Computed values

Within r2SCAN+rVV10, M'-type thulium orthotantalate is found to have a modulus of rigidity of 81 GPa and a Young's modulus of 209 GPa.
Within r2SCAN+U, Magnéli phase V$_8$O$_{15}$ is found to have a modulus of rigidity of 102 GPa and a Young's modulus of 263 GPa.